InVTi2(101) surface in P4/mmm, terminated by V over Ti by r²SCAN → work function Φ 3.50 eV
Ni3Fe2Mn(100) surface in C2/m, 11.1 Å slab by PBEsol (remark: doubtful) → work function Φ 4.44 eV
NiIr2Ca2(100) surface in Immm, 10.8 Å slab by PBEsol → work function Φ 3.43 eV
InEu2(101) surface in Pnma, terminated by In over Eu and 2 Eu by r²SCAN → work function Φ 3.01 eV
Ni3As2(010) surface in Ibam, spin polarization neglected by r²SCAN → work function Φ 4.79 eV
CoYC(103) surface in P4_2/mmc by PBEsol → work function Φ 3.29 eV
NiPt2Ti3Ge3(11-20) surface in P3m1, 6.2 Å slab by HSE06 → work function Φ 4.27 eV
PbCdY(10-10) surface in P-62m by r²SCAN → work function Φ 3.36 eV
In3Sr(10-10) surface in P6_3/mmc by r2SCAN+rVV10 → work function Φ 3.07 eV
TiVC2 in R-3m, (10-14) surface by r²SCAN → work function Φ 4.11 eV
NbPtS2Se2 in Pm, sheet, 3 layers by HSE06+D3(BJ) (remark: doubtful) → work function Φ 5.13 eV
CuPdBa2P2(11-20) surface in P-6m2, 8.3 Å slab by GAM → work function Φ 3.02 eV
SnAg5Au6(010) surface in C2/m, 13.1 Å slab by vdW-DF-C09 → work function Φ 4.45 eV
Mn2Pd3 in Cmmm, (110) surface by r²SCAN → work function Φ 4.36 eV
Sr2Pt4Al3Sn in P-4m2, (001) surface, ending in half a plane of Sr over Al by r²SCAN → work function Φ 2.47 eV
IrRhBaO6(10-10) surface in P312, terminated by half a layer of BaO2 over Rh by r²SCAN → work function Φ 4.62 eV
Sc3Zn4Si2 in P-62m, (10-10) surface, 5.6 Å film by HSE06 (remark: doubtful) → work function Φ 3.48 eV
Pd7Se2(100) surface in P2_1/c, terminated by half a layer of Pd over Pd and Se by r²SCAN → work function Φ 4.82 eV
Co4HfSc3(011) surface in Pmmm, terminated by half a layer of ScCo over ScCo and HfCo by r²SCAN → work function Φ 3.23 eV
WTbBa2O6(110) surface in Fm-3m by r²SCAN → work function Φ 3.36 eV
CrSnO4 in Cmmm, (010) surface, ending in O over CrSnO2 by r²SCAN → work function Φ 6.10 eV
Bi2MnCa(102) surface in P4/nmm, terminated by MnBi over Ca by r2SCAN+rVV10 → work function Φ 3.73 eV
HfTiZnN in Cmcm, (010) surface by r²SCAN → work function Φ 4.78 eV
TlHg6(001) surface in P4/mmm by r²SCAN → work function Φ 4.20 eV
Mn2FeGe in F-43m, (100) surface, ending in MnFe over MnGe by r²SCAN → work function Φ 3.91 eV
full-Heusler SnHfNi2(100) surface, terminated by HfSn over 2 Ni by r²SCAN → work function Φ 3.64 eV
Sn6Mn6Hf(10-10) surface in P6/mmm, terminated by HfMn2Sn2 over 2 Sn by r²SCAN → work function Φ 4.13 eV
CeReB4 in Pbam, (100) surface, ending in B (out of CeReB) over B, CeRe (out of CeReB), B, B, B, B, CeReB, B, B, CeReB and B by r²SCAN → work function Φ 3.82 eV
PbHgSr(10-12) surface in P6_3mc, terminated by Hg over Pb and 2 Sr by r²SCAN → work function Φ 3.32 eV
Au2AgBa2(001) surface in C2/m by r²SCAN → work function Φ 2.20 eV
Rh6Sn4B in P63/mmc, (10-11) surface, ending in Rh over Sn by r²SCAN → work function Φ 4.48 eV
Pd2LuSi2(101) surface in I4/mmm, terminated by Pd over Si by r²SCAN → work function Φ 4.88 eV